Calculated properties

1. NaRhS2 (R-3m, no. 166): GW (G0W0@r2SCAN) theoretical minimum vertical band gap 1.933 eV
2. Pm3TmS6 (R-3): r2SCAN+rVV10 ab-plane effective electron mass 2.2 mₑ, c-axis electron effective mass 1.2 mₑ
3. GaBP2 (P3m1, no. 156): r2SCAN lowest q = 0 optical phonon frequency ν_opt (minus sign if imaginary) 74.52 cm⁻¹
4. LuTiAl6 (P4/mmm, no. 123): HSE06 electronic DOS in a window of about ±0.2 eV centered on the Fermi energy 0.285 states/eV per atom
5. Ca2BN2H (Pnma, no. 62), hole transport: HSE06 + SOC Seebeck coefficient α for a doping density of 1e+18/cm³ at 300 K 532 uV/K, Seebeck coefficient α for a doping density of 1e+19/cm³ at 300 K 337 uV/K, Seebeck coefficient α for a doping density of 1e+20/cm³ at 300 K 172 uV/K, Seebeck coefficient α for a doping density of 1e+21/cm³ at 300 K 90 uV/K
6. VCoGe (F-43m, no. 216), calculated at 300 K: r2SCAN κ_ph 33 W/(m K), lattice thermal conductivity κ_l in the absence of isotopic disorder 35 W/(m K), lattice thermal conductivity of a polycrystal with 100 nm grains 18 W/(m K), lattice contribution to the thermal diffusivity 12 mm²/s, constant-volume volumetric heat capacity ρc_v 2.70 MJ/(m³ K), heat-capacity-weighted phonon–phonon linewidth in per cent of frequency 0.32
7. C13HF9N2 (P-1): r2SCAN+rVV10 electron occupation of the 2p subshell per fluorine atom 5.2, mean energy of the filled fluorine 2p states measured from the valence band edge -6.40 eV
8. BaAl4As2O12 (I4/m, no. 87): r2SCAN mean force-constant self-term for Ba 94 N/m, mean force-constant self-term for Al 341 N/m, mean force-constant self-term for As 613 N/m, mean force-constant self-term for O 291 N/m
9. LuNbO4 (lutetium niobate) (C2/m, no. 12): r2SCAN effective mass of electrons along the crystallographic b axis 0.75 mₑ, electron effective mass m_e* at 23° to [101] 1.4 mₑ, electron effective mass m_e* at 12° to [10−1] 3.0 mₑ
10. CdNpCl6 (C2/m, no. 12): r2SCAN+rVV10 shifted to the HSE06 gap direct absorption onset at α = 1 μm⁻¹ 3.55 eV, theoretical absorption onset energy minus bandgap 0.11 eV, direct absorption onset at α = 10 μm⁻¹ 4.49 eV, α_direct at λ = 589 nm 0.00 per μm, ideal solar cell efficiency for a 0.5 μm thick absorber with direct absorption only 0.6 %
11. K(NH3)2NH2 (C222_1, no. 20): r2SCAN+rVV10 and r2SCAN dimensionless Fröhlich coupling strength for electrons 2.98, electron polaron binding energy 125 meV, m*_pol (electron) 0.88 mₑ, hole Fröhlich coupling constant 9.13, average energy of the polar longitudinal-optic modes 40 meV
12. HoD3-type terbium trihydride: r2SCAN (remark: has imaginary modes; without LO-TO splitting) ω_max(Γ) 1385 cm⁻¹